Calculated properties

With band alignment in G0W0 (on r2SCAN's bands), we obtain for a (001)-oriented surface of AlV(P2O7)2 (space group P-1, No. 2) (remark: about 1.7 eV less on a face of like energy) an E_vac − E_VBM at the G0W0 level of 11.69 eV and a G0W0 electron affinity of the most stable surface of 8.10 eV.
With r2SCAN, we obtain for TiMoC2 (space group C2/m) a bulk modulus B of 288 GPa.
Calculations on LaNb2N3 (space group Immm, No. 71) with r2SCAN yield an average Bader volume of La of 17.8 Å³, an average Bader volume of Nb of 12.6 Å³ and an average Bader volume of N of 12.0 Å³.
With r2SCAN, we obtain for CoPd (space group P-6m2) a lattice constant a of 2.672 angstrom, a c-axis lattice parameter of 16.99 angstrom, a ρ_calc of 10.45 g/cc, an average nearest-neighbor distance ⟨dNN⟩ of 2.546 angstrom and a smallest interatomic separation of 2.437 angstrom.
Calculations on Fr3KF4 (space group Cmmm, No. 65) with r2SCAN yield an average partial charge on francium by Bader partitioning of 0.90 e, an average partial charge on potassium by Bader partitioning of 0.89 e and an average partial charge on fluorine by Bader partitioning of -0.90 e.
With r2SCAN, we obtain for Ni20Zn3P6 (space group Fm-3m, No. 225) a Ni 3d contribution to N(EF) in states per eV per Ni atom of 0.30, a Zn 3d contribution to N(EF) in states per eV per Zn atom of 0.004 and a P 3p contribution to N(EF) in states per eV per P atom of 0.13.
With r2SCAN, we obtain for SrMg3Si2 (space group C2/m, No. 12) (at 600 K) (remark: metallic, and in good metals electrons carry most of the heat; the lattice part leaves out scattering by electrons, so may be too high) a phonon thermal conductivity in the a direction inside one 100 nm grain of 1.1 W/m-K, an intragranular κ_lat along the b axis (grain size 100 nm) of 1.2 W/m-K and a grain-interior phonon thermal conductivity parallel to c at 100 nm grain size of 0.96 W/m-K.
With HSE06, we obtain for vacancy-mediated Ca diffusion on the Zn sublattice in zinc telluride (ZnTe) (doubly negative) an E_mig for 3D diffusion of 1.56 eV and a highest saddle-point energy for solute jumps of 0.30 eV.
Calculations on RbLi2(IO3)3 (space group P21/c, No. 14) with r2SCAN yield an E_hull of 0.0 meV per atom, a cohesive energy per atom of 3.23 eV per atom, a ρ_calc of 4.26 g/cc and a formation energy per atom including spin-orbit coupling of -1.000 eV per atom.
With r2SCAN, we obtain for Ce3Au6Sn5 (space group Pmmn) a shortest Au–Sn distance of 2.67 angstrom, a nearest-neighbour Au–Au distance of 2.89 angstrom and a shortest Ce–Au distance of 3.21 angstrom.
Calculations on SbAsO4 (space group P21/m, No. 11) with r2SCAN+rVV10 yield an exfoliation energy (E_exf) of 29.4 meV/Å^2, a layer exfoliation energy (ΔE_exf) of 81 meV per atom and a monolayer IP of 6.99 eV.
With r2SCAN with HSE06's shift, we obtain for amorphous Si0.88Al0.12O0.368N1.048 (remark: a learned potential made the glass) a calculated Tauc gap energy ET of 4.939 eV and a n (λ = 633 nm) of 1.908.
Calculations on LaYPd5Ge2 (space group P4/mmm, No. 123) with r2SCAN yield an electric field gradient Vzz at La of 1.04 ×10²¹ V/m², a quadrupole asymmetry parameter for lanthanum of 0.00, a magnitude of CQ(La) of 5.21 MHz, a La NQR frequency ν_NQR (highest line) of 1.12 MHz, an electric field gradient Vzz at Y of -2.66 ×10²¹ V/m² and a quadrupole asymmetry parameter for yttrium of 0.00.
With r2SCAN, we obtain for TaRu2Pd (space group P4/mmm, No. 123) a Ta 5d contribution to N(EF) in states per eV per Ta atom of 0.33, a Ru 4d contribution to N(EF) in states per eV per Ru atom of 0.93 and a Pd 4d contribution to N(EF) in states per eV per Pd atom of 0.20.
Calculations on C16H12N8Se2 (space group P-1, No. 2) with r2SCAN+D3(BJ) (remark: doubtful) yield an effective mass of electrons of 5.86 m₀.
Calculations on stannite Cu2ZnSiS4 (space group I-42m) with r2SCAN yield an E_hull of 0.0 meV per atom, a cohesive energy per atom of 3.89 eV per atom and a ρ_calc of 4.05 g/cc. In the lab, Cu2ZnSiS4 (β, orthorhombic) shows a density of 3.981 g/cm³ (180 K, X-ray density).